Task: estimate the r2SCAN result for rhombohedral MgGa12Al6 (R-3m, No. 166).
Answer: energy above hull 100 meV/atom, cohesive energy 2.94 eV/atom, states at Fermi level 0.34 per eV per atom, unenhanced Sommerfeld coefficient 15.2 mJ/(mol K²) and density 4.87 g/cm³

Q: What does r2SCAN give for tetragonal Ag2Au5Zn (I4/mmm, No. 139)?
A: The energy above hull is 11 meV/atom, the cohesive energy is 3.14 eV/atom, the states at Fermi level is 0.29 per eV per atom, the unenhanced Sommerfeld coefficient is 5.44 mJ/(mol K²), the density is 15.45 g/cm³ and the formation energy with spin-orbit coupling is -0.106 eV/atom.

Q: What does r2SCAN+U+rVV10 give for CsSrMn2Br8 (P-3)?
A: The energy above hull is 125 meV/atom, the states at Fermi level is 0.79 per eV per atom, the unenhanced Sommerfeld coefficient is 22.3 mJ/(mol K²) and the density is 3.89 g/cm³.

Task: estimate the r2SCAN result for tetragonal Ca5AgZn4 (P4/mmm, No. 123).
Answer: energy above hull 30 meV/atom, cohesive energy 2.15 eV/atom, states at Fermi level 0.64 per eV per atom, unenhanced Sommerfeld coefficient 15.0 mJ/(mol K²) and density 3.86 g/cm³